First-principles data

| compound | space group | system | functional | remark | result |
|---|---|---|---|---|---|
| Ba4CaZr5O15 | Cmmm, #65 | - | DFT (r2SCAN) | - | dNN(Zr–O) 2.07 angstrom; dNN(Ca–O) 2.82 angstrom; dNN(Ba–O) 2.92 angstrom |
| CaFeO2 | P-42_1m, #113 | temperature: 600 K | r2SCAN+U | - | cutoff frequency for 50% of the phonon heat transport 79 cm^-1; cutoff frequency for 90% of the phonon heat transport 274 cm^-1 |
| YScTeO6 | P-31c, #163 | holes | HSE06 + SOC | The holes are so heavy that they may hop rather than move in bands, which the calculation assumes | largest ratio of power factor to scattering time at room temperature 21 ×10¹⁰ W/(m K² s); largest ratio of power factor to scattering time at 600 K 27 ×10¹⁰ W/(m K² s); largest ratio of power factor to scattering time at 900 K 27 ×10¹⁰ W/(m K² s) |
| V3O5F | P2_1, #4 | - | r2SCAN+U | - | N(EF) 0.032 per eV per atom |